r2SCAN predicts that monoclinic CN3Ti4 (No. 13) (remark: metallic, and in good metals electrons carry most of the heat) has a carrier thermal conductivity LσT at 300 K calculated with PBEsol of 42 W/m-K, a K/G of 1.39, a vl of 10.3 km s⁻¹, a vt of 6.25 km s⁻¹, a mean acoustic wave velocity of 6.91 km s⁻¹, a Debye temperature θD of 966 K and a minimal lattice thermal conductivity (k_min) of 2.8 W/m-K.